Y2Se2Te (space group P-3m1) by GGA-PBEsol → unit cell volume (5 atoms) 139.1 Å³, volume per atom 27.81 Å³
Gd2GeCl2 (space group P-3m1) by r2SCAN+rVV10 → unit cell volume (Z = 1) 134.1 Å³, volume per atom 26.82 Å³
Gd2Zn (space group I4/mmm, no. 139) by r²SCAN → unit cell volume 159.6 Å³, number of atoms in the cell 6, volume per atom 26.60 Å³
CuAlSiSe4 (space group P222, no. 16) by HSEsol → unit cell volume (7 atoms) 155.3 Å³, volume per atom 22.19 Å³
Pt2CuIn (space group Pmmm) by PET-OMat-S (machine-learned potential) → unit cell volume (4 atoms) 63.38 Å³, volume per atom 15.85 Å³
WMoRu3Rh3 (space group Amm2, no. 38) by GGA-PBEsol → unit cell volume 220.8 Å³, number of atoms in the cell 16
NiZnSn2 (space group P-3m1, no. 164) by GGA-PBEsol → unit cell volume (4 atoms) 74.75 Å³
Sc6VTe2 (space group P-62m, no. 189) by GGA-PBEsol → unit cell volume 196.8 Å³, number of formula units Z 1
HgZn3S3Te (space group Cm) by MACE-MPA-0+D3(BJ) (machine-learned potential) → unit cell volume (16 atoms) 358.4 Å³
ZrPt4S5Se5 (space group Cm, no. 8) by SevenNet-l3i5+D3(BJ) (machine-learned potential) → unit cell volume 597.2 Å³, number of atoms in the cell 30
La3LuSe6 (space group Pnnm, no. 58) by GGA-PBEsol → unit cell volume (40 atoms) 1049 Å³
SrPdO3 (space group C2/m, no. 12) by r²SCAN → unit cell volume 271.6 Å³, number of formula units Z 4
LaNiZn2 (space group Cmmm, no. 65) by GGA-PBEsol → unit cell volume 299.7 Å³, number of formula units Z 4, volume per atom 18.73 Å³
AlNbC2 (space group R-3m, no. 166) by r²SCAN → unit cell volume (hexagonal axes) 125.8 Å³, number of formula units Z 3
Fe6CoNi (space group Amm2, no. 38) by EAM (force field) → unit cell volume 185.7 Å³, number of atoms in the cell 16
NbTi3O8 (space group C2/m, no. 12) by GGA-PBEsol → unit cell volume 257.1 Å³, number of atoms in the cell 24